DFT results

KLu2CuS4 (Cmcm); r2SCAN meta-GGA; conventional cell volume: 692.8 Å³; number of atoms in the cell: 32
Sn3PtS7Te (R3m); DFT (PBEsol); conventional cell volume (hexagonal axes): 859.6 Å³; number of atoms in the cell: 36
V3MoH4 (C2/m); r2SCAN meta-GGA; cell volume: 131.2 Å³; number of formula units Z: 2; volume per atom: 8.200 Å³
CuSbS (Pnma); r2SCAN meta-GGA; cell volume V (12 atoms): 269.6 Å³
tetragonal Ba-122; PET-OMAD-S (machine-learned potential); volume of the unit cell: 189.3 Å³; number of formula units Z: 2; volume per atom: 18.93 Å³
SrPd2ZnAl (I-4m2); r2SCAN meta-GGA; cell volume (Z = 2): 199.8 Å³; volume per atom: 19.98 Å³
CoIr3 (Pmmm); MACE-MPA-0 (machine-learned potential); unit cell volume: 54.85 Å³; number of formula units Z: 1
Rh3As2 (P2_1/m); r2SCAN meta-GGA; unit cell volume (10 atoms): 176.0 Å³; volume per atom: 17.60 Å³